{"formula": "CuTaO3", "sg": "C2/m, #12", "xc": "HSE", "lattice thermal conductivity in its best direction at 300 K by the Boltzmann equation in HSE06 [W/(m K)]": 7.07}